DFT results

| crystal | space group | theory | result |
|---|---|---|---|
| Sr3Au4 | R-3 | r2SCAN meta-GGA | plasma energy ħω_p 3.22 eV; vF,rms 5.09 ×10⁵ m/s; interconnect figure of merit ρλ 25.6 ×10⁻¹⁶ Ω m²; minimum plasma frequency 3.03 eV; largest principal value of ωp 3.58 eV; electrical resistivity times electron mean free path (ρ·λ) for transport along the best axis 21.4 ×10⁻¹⁶ Ω m² |
| Sr5Ca | Amm2 | r2SCAN meta-GGA | plasma energy ħω_p 1.25 eV; vF,rms 2.87 ×10⁵ m/s; interconnect figure of merit ρλ 106 ×10⁻¹⁶ Ω m²; minimum plasma frequency 0.91 eV; largest principal value of ωp 1.66 eV; electrical resistivity times electron mean free path (ρ·λ) for transport along the best axis 63.8 ×10⁻¹⁶ Ω m² |
| ScRu2Si2 | Pbcm | r2SCAN meta-GGA | plasma energy ħω_p 0.69 eV; vF,rms 1.79 ×10⁵ m/s; interconnect figure of merit ρλ 225 ×10⁻¹⁶ Ω m²; minimum plasma frequency 0.59 eV; largest principal value of ωp 0.81 eV; electrical resistivity times electron mean free path (ρ·λ) for transport along the best axis 208 ×10⁻¹⁶ Ω m² |
| KCuTeSe3 | P21/m | r2SCAN+rVV10 | plasma energy ħω_p 0.99 eV; vF,rms 2.30 ×10⁵ m/s; interconnect figure of merit ρλ 151 ×10⁻¹⁶ Ω m²; minimum plasma frequency 0.20 eV; largest principal value of ωp 1.57 eV; electrical resistivity times electron mean free path (ρ·λ) for transport along the best axis 61.0 ×10⁻¹⁶ Ω m² |
| Pd3Te4 | C2/m | r2SCAN meta-GGA | plasma energy ħω_p 4.03 eV; vF,rms 5.81 ×10⁵ m/s; interconnect figure of merit ρλ 18.9 ×10⁻¹⁶ Ω m²; minimum plasma frequency 3.65 eV; largest principal value of ωp 4.70 eV; electrical resistivity times electron mean free path (ρ·λ) for transport along the best axis 14.6 ×10⁻¹⁶ Ω m² |
| MnZrTiSe4 | Cm | r2SCAN meta-GGA | plasma energy ħω_p 1.05 eV; vF,rms 1.94 ×10⁵ m/s; interconnect figure of merit ρλ 97.2 ×10⁻¹⁶ Ω m²; minimum plasma frequency 0.75 eV; largest principal value of ωp 1.17 eV; electrical resistivity times electron mean free path (ρ·λ) for transport along the best axis 77.9 ×10⁻¹⁶ Ω m² |
| VCrC | P21/c | r2SCAN meta-GGA | plasma energy ħω_p 1.70 eV; vF,rms 1.64 ×10⁵ m/s; interconnect figure of merit ρλ 30.0 ×10⁻¹⁶ Ω m²; minimum plasma frequency 1.60 eV; largest principal value of ωp 1.81 eV; electrical resistivity times electron mean free path (ρ·λ) for transport along the best axis 26.9 ×10⁻¹⁶ Ω m² |
| La5In | P-62m | r2SCAN meta-GGA | plasma energy ħω_p 2.55 eV; vF,rms 2.35 ×10⁵ m/s; interconnect figure of merit ρλ 20.1 ×10⁻¹⁶ Ω m²; minimum plasma frequency 2.47 eV; largest principal value of ωp 2.71 eV; electrical resistivity times electron mean free path (ρ·λ) for transport along the best axis 18.6 ×10⁻¹⁶ Ω m² |
| Zn3GaCr8S16 | R3m | r2SCAN meta-GGA | plasma energy ħω_p 1.58 eV; vF,rms 2.65 ×10⁵ m/s; interconnect figure of merit ρλ 55.8 ×10⁻¹⁶ Ω m²; minimum plasma frequency 1.31 eV; largest principal value of ωp 1.70 eV; electrical resistivity times electron mean free path (ρ·λ) for transport along the best axis 50.7 ×10⁻¹⁶ Ω m² |
| RhPtZn4Si2 | P-6m2 | r2SCAN meta-GGA | plasma energy ħω_p 5.41 eV; vF,rms 10.5 ×10⁵ m/s; interconnect figure of merit ρλ 19.1 ×10⁻¹⁶ Ω m²; minimum plasma frequency 1.96 eV; largest principal value of ωp 6.47 eV; electrical resistivity times electron mean free path (ρ·λ) for transport along the best axis 13.6 ×10⁻¹⁶ Ω m² |
| La6Co2Au | Immm | r2SCAN meta-GGA | plasma energy ħω_p 1.90 eV; vF,rms 2.12 ×10⁵ m/s; interconnect figure of merit ρλ 31.9 ×10⁻¹⁶ Ω m²; minimum plasma frequency 1.87 eV; largest principal value of ωp 1.93 eV; electrical resistivity times electron mean free path (ρ·λ) for transport along the best axis 30.8 ×10⁻¹⁶ Ω m² |
| TiIrSi | Pnma | r2SCAN meta-GGA | plasma energy ħω_p 2.47 eV; vF,rms 2.07 ×10⁵ m/s; interconnect figure of merit ρλ 17.9 ×10⁻¹⁶ Ω m²; minimum plasma frequency 2.12 eV; largest principal value of ωp 2.74 eV; electrical resistivity times electron mean free path (ρ·λ) for transport along the best axis 15.1 ×10⁻¹⁶ Ω m² |
| BaAg4Sb2 | P42/mnm | r2SCAN meta-GGA | plasma energy ħω_p 2.77 eV; vF,rms 5.73 ×10⁵ m/s; interconnect figure of merit ρλ 38.7 ×10⁻¹⁶ Ω m²; minimum plasma frequency 2.33 eV; largest principal value of ωp 3.48 eV; electrical resistivity times electron mean free path (ρ·λ) for transport along the best axis 25.4 ×10⁻¹⁶ Ω m² |
| La6AsO12 | R-3 | r2SCAN meta-GGA | plasma energy ħω_p 0.71 eV; vF,rms 0.78 ×10⁵ m/s; interconnect figure of merit ρλ 82.0 ×10⁻¹⁶ Ω m²; minimum plasma frequency 0.66 eV; largest principal value of ωp 0.74 eV; electrical resistivity times electron mean free path (ρ·λ) for transport along the best axis 76.1 ×10⁻¹⁶ Ω m² |
| fcc Ac | - | r2SCAN meta-GGA | plasma energy ħω_p 4.63 eV; vF,rms 4.43 ×10⁵ m/s; interconnect figure of merit ρλ 10.9 ×10⁻¹⁶ Ω m² |
| Ti5NbRu4 | P4/mmm | r2SCAN meta-GGA | plasma energy ħω_p 4.08 eV; vF,rms 4.36 ×10⁵ m/s; interconnect figure of merit ρλ 14.0 ×10⁻¹⁶ Ω m²; minimum plasma frequency 3.06 eV; largest principal value of ωp 4.50 eV; electrical resistivity times electron mean free path (ρ·λ) for transport along the best axis 11.4 ×10⁻¹⁶ Ω m² |
| ZrV4B2 | Cmmm | r2SCAN meta-GGA | plasma energy ħω_p 3.92 eV; vF,rms 3.66 ×10⁵ m/s; interconnect figure of merit ρλ 12.6 ×10⁻¹⁶ Ω m²; minimum plasma frequency 3.41 eV; largest principal value of ωp 4.26 eV; electrical resistivity times electron mean free path (ρ·λ) for transport along the best axis 10.6 ×10⁻¹⁶ Ω m² |
| YZr8 | I4/mmm | r2SCAN meta-GGA | plasma energy ħω_p 4.41 eV; vF,rms 3.36 ×10⁵ m/s; interconnect figure of merit ρλ 9.27 ×10⁻¹⁶ Ω m²; minimum plasma frequency 4.20 eV; largest principal value of ωp 4.81 eV; electrical resistivity times electron mean free path (ρ·λ) for transport along the best axis 7.96 ×10⁻¹⁶ Ω m² |
| Ca3Ag4Al7 | C2/m | r2SCAN meta-GGA | plasma energy ħω_p 3.99 eV; vF,rms 5.77 ×10⁵ m/s; interconnect figure of merit ρλ 19.4 ×10⁻¹⁶ Ω m²; minimum plasma frequency 3.26 eV; largest principal value of ωp 4.99 eV; electrical resistivity times electron mean free path (ρ·λ) for transport along the best axis 13.5 ×10⁻¹⁶ Ω m² |
| La4B4Br5 | C2/m | r2SCAN+rVV10 | plasma energy ħω_p 1.66 eV; vF,rms 7.17 ×10⁵ m/s; interconnect figure of merit ρλ 136 ×10⁻¹⁶ Ω m²; minimum plasma frequency 0.11 eV; largest principal value of ωp 2.84 eV; electrical resistivity times electron mean free path (ρ·λ) for transport along the best axis 46.8 ×10⁻¹⁶ Ω m² |
| WNi4Pd3 | I4/mmm | r2SCAN meta-GGA | plasma energy ħω_p 3.60 eV; vF,rms 2.98 ×10⁵ m/s; interconnect figure of merit ρλ 13.1 ×10⁻¹⁶ Ω m²; minimum plasma frequency 3.17 eV; largest principal value of ωp 3.80 eV; electrical resistivity times electron mean free path (ρ·λ) for transport along the best axis 12.1 ×10⁻¹⁶ Ω m² |
| TlCrSeO6 | P312 | r2SCAN meta-GGA | plasma energy ħω_p 0.31 eV; vF,rms 1.35 ×10⁵ m/s; interconnect figure of merit ρλ 889 ×10⁻¹⁶ Ω m²; minimum plasma frequency 0.30 eV; largest principal value of ωp 0.33 eV; electrical resistivity times electron mean free path (ρ·λ) for transport along the best axis 864 ×10⁻¹⁶ Ω m² |
| TaFe4Al3 | P4/mmm | r2SCAN meta-GGA | plasma energy ħω_p 2.26 eV; vF,rms 3.18 ×10⁵ m/s; interconnect figure of merit ρλ 33.1 ×10⁻¹⁶ Ω m²; minimum plasma frequency 1.90 eV; largest principal value of ωp 2.42 eV; electrical resistivity times electron mean free path (ρ·λ) for transport along the best axis 30.2 ×10⁻¹⁶ Ω m² |
| CaLa3Ga4 | P4/mmm | r2SCAN meta-GGA | plasma energy ħω_p 3.58 eV; vF,rms 4.39 ×10⁵ m/s; interconnect figure of merit ρλ 19.1 ×10⁻¹⁶ Ω m²; minimum plasma frequency 3.48 eV; largest principal value of ωp 3.77 eV; electrical resistivity times electron mean free path (ρ·λ) for transport along the best axis 17.4 ×10⁻¹⁶ Ω m² |
| HfRuIrGa | F-43m | r2SCAN meta-GGA | plasma energy ħω_p 1.11 eV; vF,rms 3.72 ×10⁵ m/s; interconnect figure of merit ρλ 177 ×10⁻¹⁶ Ω m² |
| Ca2Pt3AgGa4 | P-4m2 | r2SCAN meta-GGA | plasma energy ħω_p 4.73 eV; vF,rms 5.79 ×10⁵ m/s; interconnect figure of merit ρλ 13.3 ×10⁻¹⁶ Ω m²; minimum plasma frequency 3.74 eV; largest principal value of ωp 5.16 eV; electrical resistivity times electron mean free path (ρ·λ) for transport along the best axis 10.9 ×10⁻¹⁶ Ω m² |
| CeAg2UO2Se2 | P4mm | r2SCAN meta-GGA | plasma energy ħω_p 1.13 eV; vF,rms 2.07 ×10⁵ m/s; interconnect figure of merit ρλ 88.6 ×10⁻¹⁶ Ω m²; minimum plasma frequency 0.79 eV; largest principal value of ωp 1.26 eV; electrical resistivity times electron mean free path (ρ·λ) for transport along the best axis 68.4 ×10⁻¹⁶ Ω m² |
| YRh2Ga | P4/mmm | r2SCAN meta-GGA | plasma energy ħω_p 3.20 eV; vF,rms 6.03 ×10⁵ m/s; interconnect figure of merit ρλ 30.4 ×10⁻¹⁶ Ω m²; minimum plasma frequency 2.87 eV; largest principal value of ωp 3.79 eV; electrical resistivity times electron mean free path (ρ·λ) for transport along the best axis 21.4 ×10⁻¹⁶ Ω m² |
| FeAl5 | I4/mcm | r2SCAN meta-GGA | plasma energy ħω_p 2.68 eV; vF,rms 3.78 ×10⁵ m/s; interconnect figure of merit ρλ 27.1 ×10⁻¹⁶ Ω m²; minimum plasma frequency 2.43 eV; largest principal value of ωp 3.11 eV; electrical resistivity times electron mean free path (ρ·λ) for transport along the best axis 22.6 ×10⁻¹⁶ Ω m² |
| Bi2Ir2O7 | Fd-3m | r2SCAN meta-GGA | plasma energy ħω_p 2.74 eV; vF,rms 3.23 ×10⁵ m/s; interconnect figure of merit ρλ 22.4 ×10⁻¹⁶ Ω m² |
| Ca5YPd6 | Cmmm | r2SCAN meta-GGA | plasma energy ħω_p 4.28 eV; vF,rms 7.81 ×10⁵ m/s; interconnect figure of merit ρλ 22.7 ×10⁻¹⁶ Ω m²; minimum plasma frequency 4.12 eV; largest principal value of ωp 4.42 eV; electrical resistivity times electron mean free path (ρ·λ) for transport along the best axis 21.5 ×10⁻¹⁶ Ω m² |
| Ba2PdCu | R3m | r2SCAN+rVV10 | plasma energy ħω_p 3.43 eV; vF,rms 4.07 ×10⁵ m/s; interconnect figure of merit ρλ 18.5 ×10⁻¹⁶ Ω m²; minimum plasma frequency 3.12 eV; largest principal value of ωp 3.57 eV; electrical resistivity times electron mean free path (ρ·λ) for transport along the best axis 17.3 ×10⁻¹⁶ Ω m² |